First-principles data

Within r2SCAN+rVV10, monoclinic Tl2HgO2 (C2/m, monoclinic) is found to have a cell volume of 231.5 Å³ and a number of formula units Z of 2.
PbSnPAs (R3m) was studied in PET-MAD-S 1.6+D3(BJ) (machine-learned potential), where its unit cell volume (hexagonal axes, Z = 3) equals 393.9 Å³ and its volume per atom equals 32.83 Å³.
Within DFT (r2SCAN), monoclinic BaSi5PN9 (Cm, monoclinic) is found to have a unit cell volume (32 atoms) of 376.3 Å³.
Within HSEsol, orthorhombic Ag3VO4 (P2_12_12_1, orthorhombic) is found to have a cell volume (32 atoms) of 476.2 Å³.